First-principles data

compound; symmetry; system; theory; remark; result
orthorhombic intermetallic Co2Pt2Ni; Imm2; -2.25% isotropic strain within the (001) plane; TM; -; "near-Fermi-level density of states (DOS, window half-width ≈ 0.2 eV) 1.010 states/eV per atom; spin polarization near the Fermi level -59.78 %; max. atomic spin moment m_s 1.854 μ_B"
Hf3SSe3Te2; Cm; +1.6% biaxial strain in the (100) plane; DFT (LDA); -; near-Fermi-level density of states (DOS, window half-width ≈ 0.2 eV) 0.065 states/eV per atom
orthorhombic intermetallic Ca2RhNiZn; Imm2; -; r2SCAN+rVV10; -; near-Fermi-level density of states (DOS, window half-width ≈ 0.2 eV) 0.420 states/eV per atom
orthorhombic intermetallic Ti4PtZn; Cmmm; at the lattice parameters of Hf4PtZn; WC; -; near-Fermi-level density of states (DOS, window half-width ≈ 0.2 eV) 1.000 states/eV per atom
tetragonal YPtP2 (yttrium platinum phosphide); I-4m2; -; DFT-HSE06; -; "near-Fermi-level density of states (DOS, window half-width ≈ 0.2 eV) 0.242 states/eV per atom; mean Fermi velocity ⟨v_F⟩ 8.308 10⁵ m/s; polycrystalline shear modulus in the Voigt-Reuss-Hill approximation 71.08 GPa; VRH Young's modulus 181.3 GPa; single-crystal elastic constant C11 192.1 GPa; single-crystal elastic constant C12 86.47 GPa"
cubic CoCuAs (cobalt copper arsenide); F-43m; -; MS-B86bl; -; "near-Fermi-level density of states (DOS, window half-width ≈ 0.2 eV) 0.867 states/eV per atom; mean Fermi velocity ⟨v_F⟩ 4.306 10⁵ m/s"
hexagonal intermetallic ZrRhGa; P-62m; (10-10) face, 6.2 Å thick; DFT-r2SCAN; -; near-Fermi-level density of states (DOS, window half-width ≈ 0.2 eV) 0.986 states/eV per atom
hexagonal Cu6InSb (copper indium antimonide); P-6m2; -; DFT-HSE06; -; near-Fermi-level density of states (DOS, window half-width ≈ 0.2 eV) 0.206 states/eV per atom
UOs2; P63/mmc; (10-10) surface, 9.3 Å film; DFT-PBEsol; -; near-Fermi-level density of states (DOS, window half-width ≈ 0.2 eV) 2.254 states/eV per atom
Y2SiS; I41/amd; -; LAK; -; near-Fermi-level density of states (DOS, window half-width ≈ 0.2 eV) 0.135 states/eV per atom
tetragonal intermetallic TiPd3Zn2; P4/mmm; (101) face, 11.0 Å thick; r2SCAN+D3(BJ)-ATM; -; "near-Fermi-level density of states (DOS, window half-width ≈ 0.2 eV) 0.461 states/eV per atom; spin polarization near the Fermi level 23.33 %; max. atomic spin moment m_s 0.892 μ_B"
tetragonal intermetallic V5MoFe4; P4/mmm; -; rVV10; -; "near-Fermi-level density of states (DOS, window half-width ≈ 0.2 eV) 1.122 states/eV per atom; polycrystalline shear modulus in the Voigt-Reuss-Hill approximation 73.40 GPa; VRH Young's modulus 196.9 GPa; single-crystal elastic constant C11 312.9 GPa; single-crystal elastic constant C12 165.3 GPa; single-crystal elastic constant C13 146.8 GPa"
orthorhombic BaAsF; Cmcm; (001) face, 4.3 Å thick; optPBE-vdW; -; near-Fermi-level density of states (DOS, window half-width ≈ 0.2 eV) 1.025 states/eV per atom
cubic intermetallic CuInSn; F-43m; (110) face, 13.4 Å thick; DFT-HSE06; -; near-Fermi-level density of states (DOS, window half-width ≈ 0.2 eV) 0.268 states/eV per atom
orthorhombic Ni3Sb2 (nickel antimonide); Ibam; +2% isotropic strain within the (001) plane; DFT-HSE06; -; "near-Fermi-level density of states (DOS, window half-width ≈ 0.2 eV) 0.322 states/eV per atom; E_strain 7.411 meV/atom; average in-plane normal stress (+ tensile, − compressive) 3.753 GPa"
orthorhombic intermetallic MgCdInBi; Pmmm; -2.4% [001] uniaxial strain, lateral dimensions fixed; DFT-HSE06; -; "near-Fermi-level density of states (DOS, window half-width ≈ 0.2 eV) 0.342 states/eV per atom; mean Fermi velocity ⟨v_F⟩ 10.10 10⁵ m/s"
orthorhombic Cu2CdPbS2Te2; Fmm2; at 2 GPa; r2SCAN+rVV10; -; near-Fermi-level density of states (DOS, window half-width ≈ 0.2 eV) 0.241 states/eV per atom
CuAl2-type Ta2Ni; I4/mcm; -; DFT-HSE06; -; near-Fermi-level density of states (DOS, window half-width ≈ 0.2 eV) 0.671 states/eV per atom
hexagonal ordered Ta2Ge0.5Si0.5N; P-6m2; at the lattice parameters of V4GeSiN2; SCAN; -; near-Fermi-level density of states (DOS, window half-width ≈ 0.2 eV) 0.489 states/eV per atom
monoclinic intermetallic Ta2Nb2Pt; Cm; +2.4% axial strain in the [010] direction; optB86b-vdW; -; near-Fermi-level density of states (DOS, window half-width ≈ 0.2 eV) 0.817 states/eV per atom
orthorhombic intermetallic TiMoPtAl3; Amm2; -; r2SCAN+SOC; -; near-Fermi-level density of states (DOS, window half-width ≈ 0.2 eV) 0.283 states/eV per atom
Cu2In; R3m; -; DFT-HSE06; doubtful; "near-Fermi-level density of states (DOS, window half-width ≈ 0.2 eV) 0.249 states/eV per atom; mean Fermi velocity ⟨v_F⟩ 11.95 10⁵ m/s"
monoclinic intermetallic Ca3Li4In2; C2/m; -; DFT-r2SCAN; -; near-Fermi-level density of states (DOS, window half-width ≈ 0.2 eV) 0.473 states/eV per atom
orthorhombic TiSTe; Aem2; -; r2SCAN+rVV10; -; near-Fermi-level density of states (DOS, window half-width ≈ 0.2 eV) 0.422 states/eV per atom
orthorhombic intermetallic Ta2Zn; Fmmm; +1% axial strain in the [010] direction; DFT-PBEsol; -; "near-Fermi-level density of states (DOS, window half-width ≈ 0.2 eV) 0.785 states/eV per atom; mean Fermi velocity ⟨v_F⟩ 4.532 10⁵ m/s; E_strain 0.858 meV/atom; uniaxial tensile stress (negative in compression) 1.668 GPa"
orthorhombic intermetallic Nb3Zr2W3; Immm; at the lattice parameters of Nb3V2W3; DFT-r2SCAN; -; "near-Fermi-level density of states (DOS, window half-width ≈ 0.2 eV) 0.847 states/eV per atom; polycrystalline shear modulus in the Voigt-Reuss-Hill approximation 75.67 GPa; VRH Young's modulus 207.8 GPa; VRH Poisson's ratio 0.373; polycrystalline longitudinal sound velocity 5.342 km s⁻¹; transverse wave speed c_T in a polycrystalline solid 2.401 km s⁻¹"
NbRh2; Fd-3m; -; HSE12; -; near-Fermi-level density of states (DOS, window half-width ≈ 0.2 eV) 1.032 states/eV per atom
orthorhombic Sr2InSi (strontium indium silicide); Amm2; -; HSEsol; -; "near-Fermi-level density of states (DOS, window half-width ≈ 0.2 eV) 0.249 states/eV per atom; mean Fermi velocity ⟨v_F⟩ 5.153 10⁵ m/s; polycrystalline shear modulus in the Voigt-Reuss-Hill approximation 29.40 GPa; VRH Young's modulus 70.46 GPa; VRH Poisson's ratio 0.198; polycrystalline longitudinal sound velocity 4.292 km s⁻¹"
orthorhombic CsAs (cesium arsenide); Cmcm; -; DFT-PBEsol; -; near-Fermi-level density of states (DOS, window half-width ≈ 0.2 eV) 0.477 states/eV per atom
tetragonal IrNi2MgB (iridium nickel magnesium boride); P4/mmm; -; DFT-PBEsol; -; "near-Fermi-level density of states (DOS, window half-width ≈ 0.2 eV) 0.206 states/eV per atom; polycrystalline shear modulus in the Voigt-Reuss-Hill approximation 93.91 GPa; VRH Young's modulus 242.0 GPa; single-crystal elastic constant C11 353.4 GPa; single-crystal elastic constant C12 90.08 GPa; single-crystal elastic constant C13 85.92 GPa"
tetragonal Sc2FeSn4Ge2 (scandium iron tin germanide); I4/mmm; -; DFT (LDA); doubtful; near-Fermi-level density of states (DOS, window half-width ≈ 0.2 eV) 0.242 states/eV per atom
tetragonal intermetallic LaSc2In3; P4/mmm; -; DFT-PBEsol; -; "near-Fermi-level density of states (DOS, window half-width ≈ 0.2 eV) 0.639 states/eV per atom; polycrystalline shear modulus in the Voigt-Reuss-Hill approximation 27.26 GPa; VRH Young's modulus 71.75 GPa; single-crystal elastic constant C11 72.59 GPa; single-crystal elastic constant C12 60.46 GPa; single-crystal elastic constant C13 57.77 GPa"